When CaPd4Sn2 (P4_2/mnm) is calculated with r2SCAN meta-GGA, the cell volume V (14 atoms) is 272.9 Å³.
We ran r2SCAN+rVV10 on SrIr2Ge2 (I4/mmm) and found that its unit-cell volume (10 atoms) is 187.6 Å³.
When Y3In2AlN6 (P4mm) is calculated with DFT (PBE), the volume of the unit cell is 160.8 Å³ and the number of atoms in the cell is 12.
When V6Ga2Si3 (Ibam) is calculated with DFT (PBE), the cell volume is 599.7 Å³ and the number of atoms in the cell is 44.
When K3ZrIr2O9 (P6_3/mmc) is calculated with r2SCAN meta-GGA, the cell volume V is 410.7 Å³ and the number of formula units Z is 2.
We ran r2SCAN meta-GGA on CeY2As3 (P-3m1) and found that its cell volume is 154.6 Å³ and its number of formula units Z is 1.
When Ti4Co5Ni (P4/mmm) is calculated with MACE-MPA-0 (machine-learned potential), the cell volume (Z = 1) is 127.3 Å³.
We ran HSE06 hybrid DFT on Ba2CaO3 (Immm) and found that its volume of the conventional unit cell is 223.6 Å³ and its number of formula units Z is 2.
When BaSrSnTiO6 (Pmmm) is calculated with rigid-ion Morse (force field), the unit cell volume is 130.8 Å³ and the number of formula units Z is 1.
When Mo3In (Pm-3n) is calculated with HSE06 hybrid DFT, the unit cell volume is 129.8 Å³ and the number of formula units Z is 2.
We ran r2SCAN+rVV10 on ZrV2Te4 (C2/m) and found that its volume of the unit cell (14 atoms) is 364.6 Å³.
We ran PET-OMAD-S (machine-learned potential) on B6Sb5As (Cm) and found that its unit cell volume is 409.4 Å³, its number of formula units Z is 2 and its volume per atom is 17.06 Å³.
We ran r2SCAN meta-GGA on In2AlGaTeSe3 (Cm) and found that its volume of the conventional unit cell is 462.6 Å³ and its number of formula units Z is 2.
We ran PET-OMat-S (machine-learned potential) on Y2Al4InGaN8 (C2/m) and found that its volume of the unit cell is 344.4 Å³ and its number of atoms in the cell is 32.
We ran r2SCAN meta-GGA on Sc7SbS5 (Cmcm) and found that its volume of the unit cell is 991.6 Å³ and its number of formula units Z is 4.
We ran vdW-DF on Al and found that its cell volume is 68.30 Å³, its number of atoms in the cell is 4 and its volume per atom is 17.08 Å³.
We ran PET-OMat-S+D3(BJ) (machine-learned potential) on HfCl4 (C2/c) and found that its volume of the conventional unit cell is 543.8 Å³, its number of formula units Z is 4 and its volume per atom is 27.19 Å³.
We ran r2SCAN meta-GGA on MnZnSb (P2_1/m) and found that its unit cell volume (Z = 2) is 113.5 Å³.
When Cs2V2Br5Cl (Amm2) is calculated with PET-OMat-S (machine-learned potential) (remark: not the ground state), the unit cell volume is 672.2 Å³, the number of formula units Z is 2 and the volume per atom is 33.61 Å³.
When NbNi5 (Cmmm) is calculated with HSE06 hybrid DFT, the unit cell volume is 137.5 Å³ and the number of formula units Z is 2.
We ran r2SCAN meta-GGA on CaY2S4 (Pnma) and found that its conventional cell volume (28 atoms) is 664.7 Å³.
When ZnO is calculated with PBE+U, the volume of the conventional unit cell (Z = 2) is 49.34 Å³.
When Cu2GeSSe2 (Cmc21) is calculated with DFT-LDA, the unit-cell volume is 467.2 Å³ and the number of formula units Z is 4.
When CsBCl4 (F-43m) is calculated with DFT (PBE), the volume of the conventional unit cell is 852.7 Å³, the number of formula units Z is 4 and the volume per atom is 35.53 Å³.